Simulation summary

| formula | symmetry | method | absorptive part of the interband relative permittivity at 0.5 eV | absorptive part of the interband relative permittivity at 0.75 eV | absorptive part of the interband relative permittivity at 1 eV | absorptive part of the interband relative permittivity at 1.25 eV | absorptive part of the interband relative permittivity at 1.5 eV | absorptive part of the interband relative permittivity at 2 eV |
|---|---|---|---|---|---|---|---|---|
| cubic ScWTcOs | F4̄3m, no. 216 | r2SCAN | 27 | 41 | 38 | 20 | 19 | 35 |